Crystal	Symmetry	Case	Theory	Nitrogen adsorption energy calculated with the RPBE functional [eV]
Ho3SnC	Pm-3m	(100) surface	RPBE	-2.36